{"formula": "Mg₃ZnO₄", "sg": "Pmn2₁", "xc": "r²SCAN", "volume of the unit cell (16 atoms) [Å³]": 188.8, "volume per atom [Å³]": 11.80}